BaCuScSeS2 (Cmcm)
functional: DFT (r2SCAN)
remark: without LO-TO splitting
ω_max(Γ): 310 1/cm